We ran HSE06 hybrid DFT on AgZn$_2$GaS$_4$ (No. 40) and found that its cell volume V is 668.5 Å³, its number of formula units Z is 4 and its volume per atom is 20.89 Å³.

We ran DFT (PBEsol) on ordered Ca$_{0.5}$Sr$_{0.5}$SbAs (No. 6) and found that its cell volume V (6 atoms) is 158.6 Å³.

We ran DFT (PBEsol) on cassiterite (SnO$_2$) and found that its cell volume V (Z = 2) is 73.28 Å³ and its volume per atom is 12.21 Å³.

We ran r2SCAN meta-GGA on Pd$_6$In$_2$BiSb (No. 187) and found that its cell volume V is 194.1 Å³, its number of formula units Z is 1 and its volume per atom is 19.41 Å³.

We ran r2SCAN meta-GGA on ordered Mg$_{0.5}$Zn$_{1.5}$TiO$_4$ (No. 12) and found that its cell volume V is 299.6 Å³ and its number of atoms in the cell is 28.

When LaCu$_4$Ga (No. 65) is calculated with DFT (PBEsol), the cell volume V is 188.6 Å³ and the number of formula units Z is 2.

We ran r²SCAN+U on Cu$_4$VSCl$_6$ (No. 216) and found that its cell volume V (Z = 4) is 1111 Å³.

When La$_2$GeSi (No. 26) is calculated with r²SCAN+SOC, the cell volume V is 211.4 Å³, the number of formula units Z is 2 and the volume per atom is 26.43 Å³.

We ran r2SCAN meta-GGA on ordered Al$_{0.4}$Ga$_{0.6}$P$_{0.8}$As$_{0.2}$ (No. 160) and found that its cell volume V (hexagonal axes) is 623.8 Å³ and its number of atoms in the cell is 30.

When CuAl2-type FeGe$_2$ is calculated with r2SCAN meta-GGA, the cell volume V (12 atoms) is 171.8 Å³.

When HfNbC (No. 69) is calculated with r2SCAN meta-GGA, the cell volume V (Z = 8) is 330.2 Å³.

We ran r2SCAN meta-GGA on La$_4$ZnAg$_2$In (No. 166) and found that its cell volume V (hexagonal axes, Z = 3) is 680.6 Å³ and its volume per atom is 28.36 Å³.

When Mo$_2$Ru$_3$Ni (No. 156) is calculated with PET-OMat-S (machine-learned potential), the cell volume V is 84.13 Å³ and the number of atoms in the cell is 6.

When Na3As-type Na$_3$Sb is calculated with DFT (PBEsol), the cell volume V is 231.3 Å³ and the number of formula units Z is 2.

When Cr2WN4 (Fd-3m) is calculated with r2SCAN meta-GGA, the cell volume V is 587.4 Å³ and the number of formula units Z is 8.

We ran DFT (PBEsol) on HfTi$_2$N$_3$ (No. 71) and found that its cell volume V is 120.8 Å³ and its number of formula units Z is 2.

When Ge$_7$S$_5$SeTe (No. 160) is calculated with MACE-MPA-0 (machine-learned potential), the cell volume V (hexagonal axes) is 946.6 Å³ and the number of atoms in the cell is 42.

When CuMgVO4 (Cmcm) is calculated with HSE06 hybrid DFT, the cell volume V is 310.2 Å³ and the number of atoms in the cell is 28.

When AlN (No. 194) is calculated with MEAM (force field), the cell volume V is 35.83 Å³ and the number of formula units Z is 2.

We ran SevenNet-0 (machine-learned potential) on EuNi$_2$Ge$_2$ (No. 139) and found that its cell volume V is 172.0 Å³ and its number of atoms in the cell is 10.

We ran PET-OMAD-S (machine-learned potential) on alpha-CsSnI$_3$ (No. 221) and found that its cell volume V is 229.1 Å³ and its number of formula units Z is 1.

When MnRh (Pmma) is calculated with r2SCAN meta-GGA (remark: doubtful: it relaxed to a cell whose proportions differ from the given one's by over 8%), the cell volume V (4 atoms) is 55.72 Å³.

When CuGe$_{12}$Si$_{16}$P$_3$ (No. 1) is calculated with r2SCAN meta-GGA, the cell volume V is 661.8 Å³, the number of formula units Z is 1 and the volume per atom is 20.68 Å³.

When příbramite (CuSbSe$_2$) (No. 62) is calculated with optB86b-vdW, the cell volume V (Z = 4) is 371.8 Å³.

When Li$_3$Sc$_3$C$_2$Cl$_4$ (No. 164) is calculated with r2SCAN meta-GGA, the cell volume V (Z = 1) is 185.6 Å³.

When antiperovskite Ni$_3$ZnN is calculated with r2SCAN meta-GGA, the cell volume V is 51.65 Å³, the number of formula units Z is 1 and the volume per atom is 10.33 Å³.

We ran MACE-MPA-0+D3(BJ) (machine-learned potential) on SnGeSi (No. 12) and found that its cell volume V (12 atoms) is 301.5 Å³.

When TaNbRu$_4$Ir$_2$ (No. 139) is calculated with r2SCAN meta-GGA, the cell volume V is 233.6 Å³ and the number of formula units Z is 2.

We ran r2SCAN meta-GGA on Na4Y2ScInS8 (C2/m) and found that its cell volume V is 690.3 Å³ and its number of formula units Z is 2.

When Cs$_2$Hg$_6$S$_7$ (No. 102) is calculated with RPBE, the cell volume V (Z = 2) is 942.9 Å³.

We ran MACE-MPA-0 (machine-learned potential) on Au2AgSn (P-6m2) and found that its cell volume V (4 atoms) is 90.64 Å³.

We ran r²SCAN+rVV10 on Cs$_2$MgTiO$_4$ (No. 29) and found that its cell volume V is 1192 Å³ and its number of formula units Z is 8.